First-principles data

Calculations on Al₅PAs₂Sb₂ in Imm2 with DFT-PBEsol (remark: without LO-TO splitting) yield a highest optical phonon frequency at Γ of 414 cm-1.
Calculations on CdZn₄O₅ in C2/m with DFT-r2SCAN (remark: without LO-TO splitting) yield a highest optical phonon frequency at Γ of 516 cm-1.
With GFN1-xTB (tight binding), we obtain for InGaAl2P4 in P-42m (+1.6% uniaxial strain along [001]) (remark: without LO-TO splitting) a highest optical phonon frequency at Γ of 366 cm-1.
Calculations on B₅N₂P₂As in I4̄m2 (at 7.5 GPa) with PET-OMat-S (machine-learned potential) (remark: without LO-TO splitting) yield a highest optical phonon frequency at Γ of 944 cm-1.